[r2SCAN+rVV10] cubic YPt3(111)/trigonal SrMg2As2(0001) interface: shortest nearest-neighbor distance across the interface = 2.46 Å, interface dipole potential = 0.926 eV
[r2SCAN] Sc2FeRuRh4B2 (P4/mbm): ρλ product along the least favorable axis = 37.1 ×10⁻¹⁶ Ω m², transport spin polarization = 50 %
[r2SCAN] Sr6ScAl(BO3)6 (R-3), at T = 600 K: phonon thermal conductivity in the a direction inside one 100 nm grain = 1.4 W/mK, phonon thermal conductivity in the b direction inside one 100 nm grain = 1.4 W/mK, intragranular κ_lat along the c axis (grain size 100 nm) = 1.9 W/mK
[r2SCAN] MoPd2Au2 (P-3m1): second-order elastic constant C11 = 250 GPa, second-order elastic constant C12 = 209 GPa, second-order elastic constant C13 = 113 GPa, second-order elastic constant C33 = 232 GPa, second-order elastic constant C44 = 22.4 GPa, second-order elastic constant C14 = -6.6 GPa
[r2SCAN-L] CaCdPH (P63mc), (0001) in-plane biaxial strain of -2%: hole conductivity effective mass (directional harmonic mean) = 0.538 m_0, strain energy = 5.576 meV per atom, mean biaxial stress (tension positive) = -2.359 GPa
[r2SCAN] ScZn2Al (P4/mmm): L* value = 78, a* value = -1, CIE 1976 b* coordinate = 4, CIELAB chroma C* = 4
[GAM] VCr3Se3S3 (P1) (remark: not the ground state): heat of formation = -0.42 eV atom⁻¹
[r2SCAN] RbLiCrO4 (P63): highest longitudinal piezoelectric constant e = 0.23 C/m², maximum longitudinal piezoelectric strain coefficient = 6.3 pC/N, maximum shear piezoelectric charge constant = 9.2 pC/N, absolute hydrostatic piezoelectric constant d_h = 2.6 pC/N, piezoelectric voltage constant g_33 maximized over crystal orientation = 117 mV m/N, largest electromechanical coupling k_t² = 1.5 %
[r2SCAN] Ta3Mo2Ir (Cmmm): Drude plasma frequency = 4.50 eV, √⟨v_F²⟩ = 6.00 ×10⁵ m/s, product of resistivity and mean free path = 15.3 ×10⁻¹⁶ Ω m², plasma frequency along the direction where it is lowest = 4.18 eV, largest principal plasma frequency = 4.80 eV, best-axis ρλ = 13.2 ×10⁻¹⁶ Ω m²
[r2SCAN+rVV10] C7H10NO5P (P-1): hole eff. mass (5° from a) = 1.2 m_0, effective hole mass along a direction 6 degrees from the crystallographic b axis = 11 m_0
[mBEEF] FrTl2NbSe4 (I-42m) (remark: doubtful): electron effective mass = 1.57 m_0
[PBEsol] AuRhO2 (R-3m): mean atomic volume = 12.4 Å³/atom
[MN12-SX] ScY4N5 (I4/m): calculated energy gap = 1.35 eV
[r2SCAN] BaScRhO6 (P312): density = 4.537 g cm⁻³, a = 5.338 Å, length of lattice vector c = 5.654 Å
[r2SCAN] Ca2ZnAl6 (C2/m): mean atomic volume = 20.0 Å³/atom
[mBEEF] Ba4SbTe2I (I4/mmm): hole conductivity effective mass (directional harmonic mean) = 0.512 m_0